Simulation summary

compound & space group & functional & CB to CB+1 separation ΔE at the CBM k-point [eV] & smallest energy separation to the next band among states near the valence band maximum [eV] & hole effective mass in the lightest direction [m0] & hole effective mass in the heaviest direction [m0] & energy separation between the VBM and the opposite-spin valence band edge [eV] & energy separation between the highest and second-highest valence bands at the VBM k-point [eV] \\
\hline
AgAlGeO4 & I-4 & r2SCAN+rVV10 & 4.73 & 0.61 & 2.65 & 12.79 & 0.00 & 0.83 \\